Simulation summary

## Y2Ir3Zn (R-3m)
r²SCAN results
elastic stiffness constant C11: 283 GPa
elastic stiffness constant C12: 123 GPa
elastic stiffness constant C13: 115 GPa
elastic stiffness constant C33: 284 GPa
elastic stiffness constant C44: 44.4 GPa
elastic stiffness constant C14: 12.1 GPa

## Fe2C (Pnnm)
r²SCAN results
elastic stiffness constant C44: 86.3 GPa
elastic stiffness constant C55: 113 GPa
elastic stiffness constant C66: 139 GPa

## Y3MgRh4 (R-3m)
r²SCAN results
elastic stiffness constant C11: 175 GPa
elastic stiffness constant C12: 86.5 GPa
elastic stiffness constant C13: 88.0 GPa
elastic stiffness constant C33: 175 GPa
elastic stiffness constant C44: 45.8 GPa
elastic stiffness constant C14: 3.1 GPa

## SrPtSn (Pnma)
r²SCAN results
elastic stiffness constant C44: 44.0 GPa
elastic stiffness constant C55: 26.4 GPa
elastic stiffness constant C66: 24.9 GPa